DFT-r2SCAN run on HfPdTe4 (hafnium palladium telluride) in P-3m1 (remark: doubtful) finished: Drude ħω_p (rms average over x, y and z) = 1.584 eV, in-plane Drude plasma frequency = 1.571 eV, c-axis Drude plasma frequency = 1.609 eV
DFT-PBEsol run on Al3NPSb in P3m1, constrained to the Ga3NPSb lattice finished: Drude ħω_p (rms average over x, y and z) = 2.912 eV, in-plane Drude plasma frequency = 3.267 eV, mean ρ0 × λ over crystal directions = 34.03 10⁻¹⁶ Ω m², basal-plane resistivity scaling figure of merit (ρ0λ) = 28.67 10⁻¹⁶ Ω m²